r2SCAN+U gives Cs2NaPuBr6 (space group Fm-3m, #225) a total spin moment of 5.0 μB/formula unit.
r2SCAN+rVV10 gives AgInTeS (space group I2<sub>1</sub>2<sub>1</sub>2<sub>1</sub>) a total magnetic moment of 0.00 μB per formula unit.
r2SCAN+U predicts that CsW(PO<sub>4</sub>)<sub>2</sub> (space group C2/m) has a net magnetic moment of 0.00 μB/formula unit.
hybrid DFT (HSE06) gives BaReO<sub>3</sub> (space group Pnnm) a total magnetic moment of 0.00 μB per formula unit.
r2SCAN+rVV10 gives Mg<sub>2</sub>In<sub>4</sub>Se<sub>3</sub>S<sub>5</sub> (space group P3m1) a total magnetic moment of 0.00 μB/formula unit.
vdW-DF2 gives V<sub>2</sub>NiPd<sub>5</sub> (space group I4/mmm) (remark: another spin order may be lower) a total magnetic moment of 2.60 μB per formula unit.
DFT (r2SCAN) gives Hf4Fe2Al5 (space group P2/m) a total magnetic moment per formula unit of 1.57 μB.
DFT (r2SCAN) predicts that rock-salt ThN (space group Fm-3m) has a net moment of 0.00 μB/formula unit.
DFT (r2SCAN) predicts that CeZnZr3N6 (space group Cmc21) has a total magnetic moment of 0.00 μB/formula unit.
DFT (PBEsol) gives L12 Pt<sub>3</sub>Fe (remark: not the ground state) a total magnetic moment of 4.34 μB per formula unit.
DFT (PBE) gives manganese iodide (space group C2/m) a total spin moment of 0.00 μB/formula unit.
r2SCAN+rVV10 gives GeBN<sub>2</sub>Cl (space group P2<sub>1</sub>) a net magnetic moment of 0.00 μB per formula unit.
DFT (r2SCAN) gives Hf<sub>4</sub>FePd (space group P4/mcc) a total spin moment of 0.00 μB per formula unit.
r2SCAN+rVV10 gives Be<sub>3</sub>Sb<sub>2</sub>P<sub>4</sub> (space group P-3m1) a total spin moment of 0.00 μB per formula unit.
r2SCAN+rVV10 gives NaYAg<sub>2</sub> (space group P4/nmm) a magnetic moment of 0.00 μB/formula unit.
DFT (LDA) gives K<sub>12</sub>Ti<sub>2</sub>SiS<sub>12</sub> (space group P-42<sub>1</sub>c) a magnetic moment of 0.00 μB per formula unit.
DFT (r2SCAN) predicts that Ba<sub>2</sub>Ti<sub>2</sub>O<sub>5</sub> (space group Pmmm) has a net moment of 0.52 μB/formula unit.
DFT (r2SCAN) predicts that TiV<sub>5</sub>Fe<sub>6</sub> (space group Cmmm) has a net moment per formula unit of 4.37 μB.
r2SCAN+rVV10 predicts that Ti<sub>4</sub>CrN<sub>4</sub> (space group I4/m) (remark: another spin order may be lower) has a total spin moment per formula unit of 1.25 μB.
hybrid DFT (HSE06) predicts that CdGaPS (space group Pmn2<sub>1</sub>) has a total spin moment of 0.00 μB per formula unit.
DFT (r2SCAN) predicts that RbSc<sub>2</sub>HfTi<sub>2</sub>N<sub>6</sub> (space group P-3m1) has a magnetic moment of 0.00 μB per formula unit.
r2SCAN+rVV10 predicts that CsAg<sub>2</sub>VO<sub>4</sub> (space group I-42d) has a net magnetic moment of 0.00 μB/formula unit.
DFT (r2SCAN) predicts that Ca<sub>3</sub>CdO<sub>4</sub> (space group P2/c) has a total magnetic moment of 0.00 μB per formula unit.
r2SCAN+rVV10 predicts that Mg<sub>2</sub>Al<sub>2</sub>S<sub>5</sub> (space group P-3m1) has a magnetic moment of 0.00 μB per formula unit.
r2SCAN+rVV10 predicts that Ba<sub>3</sub>In<sub>2</sub>Sb<sub>4</sub> (space group Pnnm) has a total magnetic moment of 0.00 μB/formula unit.
DFT (PBE) gives barium nickel fluoride (space group Cmc2<sub>1</sub>) (remark: other calculations of this phase find no net moment) a net magnetic moment per f.u. of 2.00 μB.
DFT (r2SCAN) predicts that ScMo2N3 (space group P-1) has a net magnetic moment per f.u. of 0.00 μB.
r2SCAN+rVV10 gives Ca<sub>2</sub>Ga<sub>3</sub>Si (space group Pmm2) a magnetic moment of 0.00 μB per formula unit.
DFT (PBE) predicts that La<sub>6</sub>Ni<sub>6</sub>As<sub>17</sub> (space group I-43m) has a magnetic moment per formula unit of 0.00 μB.
r2SCAN+rVV10 predicts that CuAgC<sub>6</sub>I<sub>2</sub> (space group R3m) has a magnetic moment of 0.00 μB/formula unit.
DFT (r2SCAN) predicts that Sr<sub>2</sub>La<sub>3</sub>N<sub>3</sub>H<sub>4</sub> (space group I4/mmm) has a total magnetic moment of 0.00 μB/formula unit.
DFT (r2SCAN) gives ErNi4In (space group F-43m, #216) (remark: 4f moments left out) a magnetic moment of 0.00 μB/formula unit.